DFT results

formula & symmetry & case & method & result \\
\hline
Ni8Ga4N & P4/mmm & - & r²SCAN & density 8.74 g/cm³; energy above competing phases 100 meV/atom; cohesive energy 4.35 eV/atom; states at Fermi level 0.60 per eV per atom \\
NiCa2I & P2_1/m & - & GGA-PBEsol & mean distance from the Ca site to its first shell of neighbours 2.992 Å \\
CaBaAsF & - & film, in (101) orientation,, about 8 Å thick, orientation given in the ordered crystal's axes, with lead in place of the outermost calcium & r²SCAN & ionization energy 3.8 eV \\
PdPtGe2 & Pmn2_1 & - & HSE & density of states within about 0.4 eV of the Fermi level 0.233 states/eV per atom \\